First-principles data

According to DFT (r2SCAN), Al1 Zr2 in Cmcm has a unit-cell volume of 248.0 Å³, a number of atoms in the cell of 12 and a volume per atom of 20.67 Å³. According to r2SCAN+rVV10, Hg2 Np1 O4 in P21/c has a unit-cell volume (Z = 2) of 237.6 Å³.